First-principles data

- Y₂CaGe₂ in P4/mbm: r2SCAN ρλ along the worst axis 43.9 ×10⁻¹⁶ Ω m²
- Y6As2PTe3 in C2/m: r2SCAN+rVV10 ρλ along the worst axis 47.6 ×10⁻¹⁶ Ω m²
- Ca₃Sr₈ in C2/m: r2SCAN ρλ along the worst axis 29.8 ×10⁻¹⁶ Ω m², transport spin polarization P_t 10 %
- Mo3AlB4 in Pmmm: r2SCAN ρλ along the worst axis 28.7 ×10⁻¹⁶ Ω m²
- Fe2Ge in P-62m: r2SCAN ρλ along the worst axis 28.1 ×10⁻¹⁶ Ω m², transport spin polarization P_t 74 %
- Pd2Zn3Al2 in C2/m: r2SCAN ρλ along the worst axis 21.1 ×10⁻¹⁶ Ω m²
- GaZn₃Mg₂ in Cm: r2SCAN ρλ along the worst axis 12.2 ×10⁻¹⁶ Ω m²
- PdRuY₂C in P4/mmm: r2SCAN ρλ along the worst axis 16.6 ×10⁻¹⁶ Ω m²
- Sn₃LiI₈ in R3̄m: r2SCAN+rVV10 ρλ along the worst axis 58.9 ×10⁻¹⁶ Ω m²
- La2ScAs2 in P4/mbm: r2SCAN+rVV10 ρλ along the worst axis 24.8 ×10⁻¹⁶ Ω m², transport spin polarization P_t 20 %
- AgCu₃ in C2/m: r2SCAN ρλ along the worst axis 8.75 ×10⁻¹⁶ Ω m²
- Ba8IrPt2Ag in P2/m: r2SCAN ρλ along the worst axis 85.2 ×10⁻¹⁶ Ω m²
- CuTc₄Ti₅ in P4/mmm: r2SCAN ρλ along the worst axis 15.2 ×10⁻¹⁶ Ω m²
- Ti₁₂Sb₃Te in Pmmm: r2SCAN ρλ along the worst axis 21.2 ×10⁻¹⁶ Ω m², transport spin polarization P_t 18 %
- Al₂Zn₅Au₁₂ in C2/m: r2SCAN ρλ along the worst axis 16.1 ×10⁻¹⁶ Ω m²
- Co4Ni7Pt in P-1: r2SCAN ρλ along the worst axis 10.1 ×10⁻¹⁶ Ω m², transport spin polarization P_t 59 %